At the PBEsol+DMFT level, CoPd₂Zn in P4mm shows a γ of 71.28 mJ/(mol K²).
According to PBEsol+DMFT, Zr₂Co₂Ag in C2/m has a γ of 13.695 mJ/(mol K²).
According to PBEsol+DMFT, La₄CoBiSb in Amm2 (+1.5% uniaxial strain along [100]) has a γ of 14.028 mJ/(mol K²).
At the PBEsol+DMFT level, CaCoSb₂ in P4/nmm shows a γ of 12.640 mJ/(mol K²).
According to PBEsol+DMFT, PdTi2Te4 in C2/m has a γ of 15.708 mJ/(mol K²).
According to PBEsol+DMFT, Heusler TiCo2Al in Fm-3m has a γ of 17.468 mJ/(mol K²).
According to PBEsol+DMFT, W₂Mo₅ in I4/mmm has a γ of 10.269 mJ/(mol K²).
According to PBEsol+DMFT, V₃N in P6₃22 (on the lattice of Fe3N) has a γ of 16.852 mJ/(mol K²).
At the PBEsol+DMFT level, ScZrRuIr in Imm2 shows a γ of 2.360 mJ/(mol K²).
At the PBEsol+DMFT level, Nb₂CSe₂ in R3̄m shows a γ of 2.830 mJ/(mol K²).
According to PBEsol+DMFT, the (0001) face of IrCo₂Al₄ in R3̄m (6.5 Å film) has a γ of 11.522 mJ/(mol K²).
According to PBEsol+DMFT, Co₅AgAl₆ in Cmmm has a γ of 43.36 mJ/(mol K²).
According to PBEsol+DMFT, ordered Ba₀.₅Sr₁.₅NiBiO₆ in P4̄m2 has a γ of 3.58 mJ/(mol K²).
According to PBEsol+DMFT, the (110) face of Pd₈Ag in I4/mmm (11.7 Å film) has a γ of 41.976 mJ/(mol K²).
At the PBEsol+DMFT level, the (001) face of LaNiAu₂ in Cmcm (15.0 Å film) shows a γ of 4.544 mJ/(mol K²).
According to PBEsol+DMFT, TiAgInSn in Pmmm has a γ of 5.988 mJ/(mol K²).
At the PBEsol+DMFT level, FeRu4In5 in P4/mmm (at 7.5 GPa) shows a γ of 57.12 mJ/(mol K²).
According to PBEsol+DMFT, CaRhSn₂ in P2₁/m has a γ of 3.796 mJ/(mol K²).
At the PBEsol+DMFT level, CoNiSi2 in Pmc21 shows a γ of 3.808 mJ/(mol K²).
At the PBEsol+DMFT level, PtNiAl₂ in Fm3̄m shows a γ of 3.816 mJ/(mol K²).
According to PBEsol+DMFT, Ru₂In₃Pb in Pmmm has a γ of 9.270 mJ/(mol K²).
At the PBEsol+DMFT level, Ta₃V₂W in Cmmm (on the lattice of Ta3Nb2W) shows a γ of 27.522 mJ/(mol K²).
Experimentally, Ti2CS (MAX phase, P63/mmc) has a Sommerfeld coefficient of 3.8 mJ/(mol K²) (low-temperature heat capacity). According to PBEsol+DMFT, Ti2CS in R3m has a γ of 1.192 mJ/(mol K²).
At the PBEsol+DMFT level, Gd₂Ir₃Rh₃C₂ in R3̄m (1 + 1 superlattice) shows a γ of 3.11 mJ/(mol K²).
At the PBEsol+DMFT level, SrTiPt in P4/nmm shows a γ of 7.140 mJ/(mol K²).
At the PBEsol+DMFT level, Ti₂WHf₃ in P4/mmm shows a γ of 32.088 mJ/(mol K²).
According to PBEsol+DMFT, La₂Fe₂Ag in Cmmm has a γ of 36.845 mJ/(mol K²).
At the PBEsol+DMFT level, KMoCl6 in R-3 shows a γ of 64.192 mJ/(mol K²).
According to PBEsol+DMFT, the (112̄0) face of Ir₂CoZn in R3m (4.0 Å film) has a γ of 66.52 mJ/(mol K²).
At the PBEsol+DMFT level, BaNiZn in P6̄m2 shows a γ of 3.855 mJ/(mol K²).
According to PBEsol+DMFT, VNbMoP3 in R3 (+0.8% biaxial strain in the (0001) plane) has a γ of 8.628 mJ/(mol K²).
At the PBEsol+DMFT level, Cr₈Co in I4/mmm (-1.2% uniaxial strain along [100]) shows a γ of 49.878 mJ/(mol K²).